Simulation summary

crystal, symmetry, functional, E_form [eV/atom]
CsSrMnCrN4, P21, r2SCAN, -0.56
BeCd3Te4, Pmm2, PBEsol, -0.34
BaNi3As3, Pm-3n, r2SCAN, -0.56
Cu3AsTe2Se2, C2, MACE-MPA-0 (machine-learned potential), -0.10